DFT results

Pb2CdUO6 (P2_1/c, monoclinic) by r2SCAN shifted to the HSE06 gap → threshold energy for direct absorption of 1 per micrometer 3.37 eV, computed E_onset − Eg 0.12 eV, threshold energy for direct absorption of 10 per micrometer 4.37 eV, direct absorption coefficient at 589 nm 0.00 per μm, η_max of an ideal 0.5 μm thick solar cell (direct transitions only) 1.9 %
CaAg2MnBr6 (R-3, rhombohedral) by r2SCAN+U+rVV10 → energy above the convex hull 33 meV/atom, mass density 4.77 g/cc
La2PtCuGe2 (P-6m2, hexagonal) by r²SCAN → reflectivity at 450 nm 37 %, reflectivity at 550 nm 35 %, reflectivity at 633 nm 54 %, reflectivity at 650 nm 55 %
CsKCd2Cl6 (Cmcm, orthorhombic) by r2SCAN+rVV10 → energy above the convex hull 68 meV/atom, energy of cohesion 3.00 eV/atom, mass density 3.78 g/cc